Bi<sub>4</sub>SrSi<sub>3</sub>O<sub>13</sub> (space group #173) / DFT (r2SCAN) / largest shear thickness coupling k2: 2.5 % / largest clamped film e31f: 0.54 C/m² / largest harvesting figure: 1.3 GPa
trigonal Se (space group #152) / r2SCAN+rVV10 and r2SCAN / largest shear thickness coupling k2: 38.0 % / largest clamped film e31f: 0.77 C/m² / largest harvesting figure: 5.9 GPa
Ho<sub>2</sub>Ge<sub>2</sub>O<sub>7</sub> pyrogermanate / DFT (r2SCAN) / largest shear thickness coupling k2: 0.0 % / largest clamped film e31f: 0.09 C/m² / largest harvesting figure: 0.08 GPa
MgSr<sub>2</sub>P<sub>2</sub> (space group #36) / r2SCAN+rVV10 and r2SCAN / largest shear thickness coupling k2: 4.9 % / largest clamped film e31f: 0.56 C/m² / largest harvesting figure: 2.6 GPa